Simulation summary

TiMnFe4 (P3m1) / r²SCAN / volume of the unit cell (6 atoms) 76.32 Å³
PdGeSi (I4mm) / PET-OMat-S (machine-learned potential) / unit-cell volume 97.08 Å³ / number of formula units Z 2 / volume per atom 16.18 Å³
Ge5Si3 (Pm) / GGA-PBEsol / cell volume V (8 atoms) 172.6 Å³ / volume per atom 21.58 Å³
CoPtSi (F-43m) / MACE-MPA-0 (machine-learned potential) / volume of the unit cell (Z = 4) 167.4 Å³
Se (C2) / revPBE+D3(BJ) / cell volume V (6 atoms) 139.5 Å³ / volume per atom 23.25 Å³
PbY8Ta3O21 (P1) / r2SCANh / unit cell volume (66 atoms) 877.8 Å³ / volume per atom 13.30 Å³
TaS2 (R-3m) / optPBE-vdW / conventional cell volume (hexagonal axes, 9 atoms) 185.6 Å³
N (Immm) / HSE06+D3 (remark: doubtful: two programs disagree under rev-vdW-DF2) / conventional cell volume 85.12 Å³ / number of atoms in the cell 4
In4SnC2S (P-6m2) / WC / volume of the conventional unit cell 148.7 Å³ / number of atoms in the cell 8
KNpVCl6 (P-31c) / r2SCAN+U+rVV10 / unit cell volume (Z = 2) 526.0 Å³
Sc4FeAu3 (P4/mmm) / r²SCAN / conventional cell volume 149.3 Å³ / number of formula units Z 1 / volume per atom 18.66 Å³
In4SbAs3Ge4S4 (R3m) / PET-OMat-S (machine-learned potential) / unit cell volume (hexagonal axes) 1304 Å³ / number of atoms in the cell 48 / volume per atom 27.17 Å³
BaCdSi (P4/nmm) / r2SCAN+rVV10 / cell volume (6 atoms) 167.6 Å³
MgYNiCu (F-43m) / r2SCAN+rVV10 / volume of the conventional unit cell 275.0 Å³ / number of atoms in the cell 16 / volume per atom 17.19 Å³
TlMo3Te3 (P63/m) / r²SCAN / conventional cell volume 374.4 Å³ / number of formula units Z 2
Ce2Cu2O2TeSe (P4mm) / r²SCAN / unit-cell volume (8 atoms) 150.8 Å³ / volume per atom 18.85 Å³
K2InYI6 (R3) / HSE / cell volume (hexagonal axes) 1441 Å³ / number of atoms in the cell 30 / volume per atom 48.03 Å³
Na4GaI5 (C2/m) / PET-MAD-S 1.6 (machine-learned potential) / volume of the conventional unit cell (20 atoms) 672.9 Å³
IrPt (Pm-3m) / r²SCAN / unit cell volume (Z = 1) 30.25 Å³ / volume per atom 15.12 Å³
SnGe (R-3m) / GFN1-xTB (tight binding) / volume of the conventional unit cell (hexagonal axes) 340.8 Å³ / number of formula units Z 6
Lu8Y7CrO24 (P-3m1) / r2SCAN0 / unit cell volume (Z = 1) 567.2 Å³
In4SbP3 (P-43m) / r2SCAN+rVV10 / unit cell volume 220.9 Å³ / number of formula units Z 1
inverse spinel CoFe2O4 (Imma) / RPBE / volume of the conventional unit cell 301.0 Å³ / number of formula units Z 4
Na6Ag4Mg5Si5O20 (Pc) / r2SCAN+rVV10 / unit-cell volume (Z = 2) 1009 Å³
BaSrTiTe2Se2 (P21) / GGA-PBEsol / conventional cell volume (14 atoms) 454.5 Å³
CoCu (R-3m) / EAM (force field) / unit cell volume (hexagonal axes, Z = 3) 68.64 Å³ / volume per atom 11.44 Å³
GaAl2P2N (Cm) / PET-OMat-S (machine-learned potential) / unit-cell volume (Z = 2) 202.7 Å³ / volume per atom 16.89 Å³
HfZr3O8 (Pmm2) / MACE-MPA-0 (machine-learned potential) / cell volume 139.8 Å³ / number of formula units Z 1
V2Mn3Ga (Cmmm) / r²SCAN / volume of the conventional unit cell (12 atoms) 164.3 Å³
CeOs4B4 (P42/n) / r²SCAN / unit-cell volume 228.1 Å³ / number of atoms in the cell 18 / volume per atom 12.67 Å³
LiTlCd2FeS4 (P3m1) / r²SCAN / volume of the conventional unit cell (Z = 1) 207.0 Å³ / volume per atom 23.00 Å³
LaLiOSe (P4/nmm) / SevenNet-l3i5 (machine-learned potential) / volume of the conventional unit cell 153.9 Å³ / number of formula units Z 2